* Ti3Fe13Co4 in I4/mcm, no. 140: r²SCAN conventional cell volume (80 atoms) 1026 Å³
* germanium carbide in P63/mmc, no. 194: GFN1-xTB (tight binding) (remark: doubtful: it relaxed to a cell whose proportions differ from the given one's by over 8%) unit cell volume (Z = 2) 76.78 Å³
* Cu2SiO4 in Fd-3m: GGA-PBEsol volume of the conventional unit cell 532.0 Å³, number of atoms in the cell 56
* ZrTi2Os3 in P-3m1: PET-OMAD-S (machine-learned potential) cell volume V (Z = 1) 91.96 Å³